First-principles data

When Se1 Te3 in Cmmm is calculated with r2SCAN+rVV10, the bare conduction-electron plasma energy Ep is 10.24 eV, the smallest principal value of unscreened ħω_p is 10.05 eV, the lowest plasmon frequency is 5.75 eV, the localised surface plasmon Q factor (−ε1/ε2) for 633 nm light is 8.4, the solar absorptance αs (opaque) is 4 % and the light transmittance τv of a 10 nm layer is 26 %.
When Pb7O4(BO3)Br3 in C2/c is calculated with SCAN, the enthalpy of formation is -1.37 eV/atom.